Calculated properties

Na3NdAs (P4/nmm) by phonons alone in r2SCAN, at 300 K => mean free path of electrons at 300 K in r2SCAN 15.3 nm